When Sr4PdAg2 (C2/m, No. 12) is calculated with r²SCAN, the spectral width of the indefinite-permittivity range is 0.00 eV and the mean ε2 over 800–2500 nm (interband only, no Drude term) is 30. When selenium diiodide (P4_2/mnm, No. 136) is calculated with optB86b-vdW, the average volume per atom is 40 Å^3/atom. We ran r2SCAN+U on Li4Y3VO8 (C2) and found that its formation enthalpy is -3.0 eV/atom. We ran r²SCAN on CaAg5SbO6 (P-31c, No. 163) and found that its frequency of the highest polar LO mode is 633 cm⁻¹. When Li2Cu3Al (P6_3/mmc, No. 194) is calculated with r²SCAN, the second-largest principal plasma energy ħω_p as a fraction of the largest is 1, the solar absorption efficiency of a flat surface is 21 %, the visible light transmittance of a film 10 nm thick is 38 %, the LSPR quality factor −ε′/ε″ (λ = 800 nm) is 1.57, the reflectance R at λ = 800 nm is 83 % and the polarised reflectance contrast ΔR at 800 nm is 3 points. When Au4InGeSb2 (Fmmm, No. 69) is calculated with r²SCAN, the mean Bader charge on gold atoms is -0.60 e, the mean Bader charge on indium atoms is 0.78 e, the mean Bader charge on germanium atoms is 0.47 e and the mean Bader charge on antimony atoms is 0.58 e. We ran r2SCAN+rVV10 on CaRhAs2 (Cmcm, No. 63) and found that its Drude plasma frequency for E ∥ a is 4.90 eV, its unscreened plasma frequency along b is 1.98 eV, its ωp,c is 4.40 eV and its largest principal plasma frequency is 4.90 eV. When Pmmn CuTe(001) on P-3m1 CaMg2Sb2(0001) is calculated with r2SCAN+rVV10 (remark: this method failed a lab check: work of separation), the work per unit area to separate the interface into two free surfaces is 0.462 J m⁻².